First-principles data

compound, space group, method, remark, mixing enthalpy with respect to P6/mmm TaB2 and P6/mmm MoB2 [meV atom⁻¹]
rhombohedral TaMo2B6, "R-3m, #166", PBEsol, doubtful: the cell and its end members may not have kept one structure, -12.67